* Si10N13 (P-6): r2SCAN+rVV10 net moment per formula unit 0.00 μB
* VNbAs2Cl2 (P2/m, #10): LDA total spin moment per formula unit 0.00 μB
* Sr3ZnV2O9 (P-3m1, #164): PBE+U magnetic moment per formula unit 0.00 μB
* SrLaCoFeO6 (P21/m): r2SCAN+U net magnetic moment 6.0 μB/formula unit
* CsNa3TiO4 (Cmcm): r²SCAN magnetic moment per formula unit 0.00 μB
* NiPt (P-6m2, #187): PBEsol total magnetic moment per formula unit 1.09 μ_B
* Cd3Sn (Pm-3m): r²SCAN total magnetic moment 0.00 μB/formula unit
* RbKPd (P63/mmc): r²SCAN total spin moment 0.00 μB/formula unit
* NaNi(SO4)F (C2/c, #15): r2SCAN+U total spin moment 0.00 μB per formula unit
* GaCr3S6 (P3m1): r²SCAN total magnetic moment 1.5 μB per formula unit
* ErNiGa5 (P4/mmm, #123): r²SCAN (remark: another spin order may be lower) total spin moment 2.58 μB/formula unit
* KVWCl6 (P1, #1): r2SCAN+U+rVV10 total spin moment per formula unit 0.00 μB
* Y5Si3 (P6_3/mcm, #193): r²SCAN total spin moment 0.00 μB per formula unit
* HfMnSb (Pnma, #62): r²SCAN total magnetic moment per formula unit 0.00 μ_B
* K3CoO2(O2) (Pmma, #51): HSE06 net magnetic moment 2.0 μB/formula unit
* VTlF3 (Pm-3m, #221): HSE06 net magnetic moment 0.00 μB/formula unit
* RuZn2H6 (Fm-3m, #225): r²SCAN total moment μ_tot 0.00 μB per formula unit
* KAuCl4 (Cmcm, #63): HSE06 total spin moment 0.00 μB/formula unit
* Hf3Cl10 (P-1, #2): r2SCAN+rVV10 total spin moment 0.00 μB per formula unit
* HfAg3 (P4/nmm, #129): r2SCAN+D4 total spin moment 0.00 μB per formula unit
* CaScSi (I4/mmm, #139): r²SCAN total magnetic moment 0.00 μB per formula unit
* Y4ZrN5 (I4/m, #87): r²SCAN net moment 0.00 μB/formula unit
* Na2GeN2 (Ibam): HSEsol total magnetic moment 0.00 μB/formula unit
* MnNi6GeTe (Cmcm, #63): r2SCAN+rVV10 (remark: the magnetic order is undecided) total spin moment 0.00 μB per formula unit